Ra₂YV₃O₈ (space group Cmmm) was studied in r2SCAN+U, where its V spin moment magnitude (with SOC) equals 1.41 μB.
LaAgAl (space group Imm2) was studied in r2SCAN, where its density of states at the Fermi level equals 0.53 per eV per atom.
Within r2SCAN, HfTi₂Ni₂ (space group P4/mbm) is found to have a width of the energy range where the principal components of Re ε differ in sign of 0.00 eV and an average interband contribution to Im(ε) in the 800–2500 nm range of 56.
Within r2SCAN, Sc₂ZrGa₂ (space group P4/mbm) is found to have an ε1 at 633 nm of -1.8 and an Im(ε) at 633 nm of 11.
SrLa₂Ta₂N₆ (space group I4/mmm) (at 600 kelvin) was studied in r2SCAN, where its upper cut-off frequency enclosing 50% of the integrated spectral thermal conductivity κ(ω) for 100 nm grains equals 98 cm^-1 and its upper cut-off frequency enclosing 90% of the integrated spectral thermal conductivity κ(ω) for 100 nm grains equals 479 cm^-1.
Ba₂MnSnO₆ (space group Fm3̄m) was studied in HSE06, where its computed minimum direct band gap equals 1.70 eV and its computed electronic band gap Eg with SOC included equals 1.59 eV.
Within r2SCAN+rVV10, CsMnS2 (space group C2/c) is found to have a ΔE to next VB (same spin) of 0.00 eV.
Within HSE06, a vacancy on the oxygen sublattice adjacent to interstitial hydrogen in rutile germanium oxide (remark: the atom fills the vacancy) is found to have a pairing energy (V_O[0] + Hᵢ[+] -> (V_O-Hᵢ)[+], positive means attraction) of 1.32 eV.
ordered Mg₀.₅Zn₀.₅S (space group Pmc2₁) was studied in r2SCAN (remark: without LO-TO splitting), where its ω_max(Γ) equals 356 cm^-1.
Within HSE06 + SOC, InP0.625Sb0.375/GaSb on GaSb(001) is found to have a conduction band step from InP₀.₆₂₅Sb₀.₃₇₅ to GaSb of 0.439 eV, a valence band step from GaSb to InP₀.₆₂₅Sb₀.₃₇₅ of -0.381 eV, a computed band gap Eg of InP₀.₆₂₅Sb₀.₃₇₅ of 0.531 eV and a computed band gap Eg of GaSb of 0.589 eV.
Within r2SCAN, Ba₂Ag₂SeTeH₂ (space group P4mm) is found to have an effective mass of electrons of 0.26 m_e.
Within PBEsol+DMFT, FeCo₄Sn₅ (space group P4/mmm) (lattice parameters set to FeCo₄Ga₅ values) is found to have a maximum PM-phase persistent d-shell moment of 0.224 μB, a largest unscreened (instantaneous) d-shell local moment of 1.572 μB and a mass enhancement m*/m of 1.356.